With r2SCAN+D3(BJ), we obtain for Hf2ZrSe2Te4 (space group P3m1) (+0.8% uniaxial strain along [11-20]) (remark: without LO-TO splitting) a top zone-centre optical mode of 238 cm^-1. With GGA-PBEsol, we obtain for Co2AlSi2 (cobalt aluminum silicide) (space group P-3m1) ((0001) plane strained biaxially by +3%, remaining dimensions unchanged) (remark: without LO-TO splitting) a top zone-centre optical mode of 421 cm^-1.